1. W$_6$CoCu (space group No. 200): PBEsol volume of the unit cell 116.7 Å³, number of formula units Z 1, volume per atom 14.58 Å³
2. Hf2ZrTiWC5 (space group P63mc): r2SCAN cell volume (20 atoms) 232.0 Å³, volume per atom 11.60 Å³
3. LiCuC2 (space group P4/mmm): PBEsol conventional cell volume (Z = 1) 53.99 Å³
4. zirconium disulfide (ZrS$_2$) (space group No. 137): PBE volume of the conventional unit cell (6 atoms) 125.6 Å³
5. Ge$_3$Si$_3$N$_8$ (space group No. 174): PBE unit-cell volume 164.2 Å³, number of atoms in the cell 14, volume per atom 11.73 Å³
6. cubic cesium lead chloride: PBEsol unit cell volume 177.1 Å³, number of atoms in the cell 5
7. CoCuAl$_2$ (space group No. 123): MACE-MPA-0 (machine-learned potential) unit cell volume (4 atoms) 49.09 Å³, volume per atom 12.27 Å³
8. TiWO$_5$ (space group No. 107): LDA unit cell volume 239.2 Å³, number of formula units Z 2
9. PbMgSe$_2$ (space group No. 8): r2SCAN cell volume V 799.5 Å³, number of atoms in the cell 32
10. W$_2$MoSi$_6$ (space group No. 21): PBEsol cell volume V 239.4 Å³, number of formula units Z 2, volume per atom 13.30 Å³
11. Zr$_2$Sc$_2$InGa (space group No. 187): MACE-MPA-0 (machine-learned potential) unit-cell volume (6 atoms) 129.2 Å³
12. TiTe (space group P63/mmc): r2SCAN cell volume 92.72 Å³, number of formula units Z 2
13. CdIBr (space group No. 59): r2SCAN+D4 volume of the unit cell 223.4 Å³, number of formula units Z 2
14. type-I clathrate Ba$_4$Cu$_3$Ge$_{20}$: AM05 cell volume V (54 atoms) 1195 Å³
15. OH$_2$Br$_2$Cl$_2$ (space group No. 8): optB86b-vdW unit cell volume 294.7 Å³, number of atoms in the cell 14
16. Pd2HfO5 (space group Pnma): r2SCAN unit cell volume 362.2 Å³, number of formula units Z 4
17. Y2BiO2 (space group I4/mmm): r2SCAN+rVV10 unit-cell volume 199.2 Å³, number of formula units Z 2, volume per atom 19.92 Å³
18. CoIn$_2$TiO$_6$ (space group No. 146): PET-OMat-S (machine-learned potential) unit cell volume (hexagonal axes, Z = 3) 356.1 Å³
19. NbHf$_3$O$_8$ (space group No. 10): PBEsol cell volume V 147.2 Å³, number of formula units Z 1
20. OsTeSe (space group No. 31): WC unit cell volume 122.9 Å³, number of formula units Z 2, volume per atom 20.48 Å³
21. ZrAsTe (space group No. 71): r2SCAN+rVV10 unit cell volume 285.0 Å³, number of atoms in the cell 12
22. alpha-GeSe (space group Pnma): rVV10 volume of the unit cell 200.3 Å³, number of formula units Z 4
23. Y$_2$Ga$_2$Se (space group No. 12): PBEsol cell volume V 214.3 Å³, number of atoms in the cell 10
24. V$_8$Ga (space group No. 139): r2SCAN unit cell volume 244.3 Å³, number of atoms in the cell 18
25. SnGeSc4Se8 (space group R3m): HSE06 volume of the unit cell (hexagonal axes) 1123 Å³, number of atoms in the cell 42
26. La$_2$Co$_2$O$_3$S$_2$ (space group No. 139): r2SCAN+rVV10 (remark: not the ground state) cell volume (18 atoms) 281.0 Å³
27. CaPd4Si3 (space group P4/mmm): r2SCAN conventional cell volume 132.1 Å³, number of atoms in the cell 8
28. TiNb6Ga (space group Amm2): PBEsol volume of the conventional unit cell (Z = 2) 273.0 Å³
29. La$_4$Cu$_6$MnS$_{10}$ (space group No. 2): B3LYP unit cell volume 432.8 Å³, number of formula units Z 1, volume per atom 20.61 Å³
30. SiSn (space group No. 221): MACE-MPA-0 (machine-learned potential) unit cell volume 42.79 Å³, number of atoms in the cell 2
31. Ni$_2$Al$_2$Se$_5$ (space group No. 164): rVV10 (remark: not the ground state; doubtful) cell volume V (9 atoms) 191.8 Å³
32. Al$_2$O$_2$(CO$_3$) (space group No. 55): r2SCAN+rVV10 unit cell volume 290.9 Å³, number of formula units Z 4